| crystal | space group | case | functional | binding energy E_b of one inserted H atom [eV] | V(host + one H atom) − V(host) [Å³] | change in the cell's net magnetic moment due to a single hydrogen interstitial [μB] |
|---|---|---|---|---|---|---|
| C4NbTi4 | I4/m | H at an interstitial site (H_i) | DFT-r2SCAN | 0.72 | -0.1 | 0.00 |